Within EAM (force field), FeAg3 (Pm-3m) (remark: not the ground state) is found to have a unit cell volume (4 atoms) of 63.99 Å³.